We ran SG4 on BaIrRhSi2 [I-4m2] and found that its cell volume per atom is 19.4 A^3/atom. We ran r2SCAN+U on Ba4CuTi3O12 [C2/m] and found that its formation enthalpy is -2.96 eV atom⁻¹.